Simulation summary

With r²SCAN, we obtain for Sc4PdCu2Al (R-3m) a field gradient's asymmetry (Al) of 0.00, a quadrupole coupling size (Al) of 2.37 MHz and a highest NQR line (Al) of 0.712 MHz.

With r²SCAN+rVV10 shifted to the HSE06 gap, we obtain for Cl5O4Re2 (P-1) a computed onset above band gap of 0.01 eV, an onset of direct absorption at 10 per μm of 3.56 eV, a direct absorption at 589 nm of 0.00 per μm and an efficiency of an ideal solar cell 0.5 μm thick by direct absorption of 7.7 %.

Calculations on Zr on La's site next to interstitial O in hexagonal La2O3 (P-3m1) with r²SCAN (remark: the host may rearrange around Zr_La–O_i(-3)) yield a transition level above valence band (-1/-3) of 4.34 eV.

Calculations on amorphous Zr44Ge37Hf19 oxide with r²SCAN+rVV10 (remark: a learned potential made the glass; this method failed its lab check; its conductivities tend to be low) yield a Allen-Feldman thermal conductivity (600 K) of 0.953 W/(m K).

With r²SCAN, we obtain for BaO6SrTi2 (P4/mmm) (remark: has imaginary modes) a most imaginary phonon frequency of -165 cm-1, a highest phonon frequency of 800 cm-1 and a highest longitudinal phonon frequency at gamma of 778 cm-1.

With r²SCAN, we obtain for MgO4W (P2/c) a hole mass (at 18° from a) of 2.2 m_e, a hole mass (along b) of 2.7 m_e and a hole mass (at 18° from the normal to the ab plane) of 3.3 m_e.

With HSE06, we obtain for Cs2S6Sc2Zr (C2/m) a computed least direct gap of 3.04 eV and a computed band gap with spin-orbit coupling of 2.44 eV.

Calculations on In5Se7Tl (P21/m) with r²SCAN+rVV10 yield an elastic constant (C11) of 74.0 GPa, an elastic constant (C12) of 28.1 GPa, an elastic constant (C13) of 28.6 GPa, an elastic constant (C22) of 83.6 GPa, an elastic constant (C23) of 29.2 GPa and an elastic constant (C33) of 57.4 GPa.

Calculations on Br6FeU (C2/m) with r²SCAN+U+rVV10 shifted to the HSE06 gap yield a refractive index at long wavelengths of 1.96, an electronic permittivity of 3.85, a refractive index at 589 nm of 2.02, a birefringence at long wavelengths of 0.088, a birefringence at 589 nm of 0.111 and a Abbe number of 22.

With r²SCAN+rVV10, we obtain for Mn4Na3Te6 (C2/m) an elastic constant (C44) of 12.0 GPa, an elastic constant (C55) of 14.0 GPa, an elastic constant (C66) of 8.1 GPa, an elastic constant (C15) of 3.5 GPa, an elastic constant (C25) of -3.9 GPa and an elastic constant (C35) of -0.7 GPa.

With r²SCAN, we obtain for B6Ir9Y2 (P6/mmm) a nearest neighbours (Ir–B) of 2.15 Å and a nearest neighbours (Y–Ir) of 3.03 Å.

Calculations on Au4Ga2La3 (C2/m) with r²SCAN yield a states at Fermi level with spin-orbit coupling of 0.71 per eV per atom.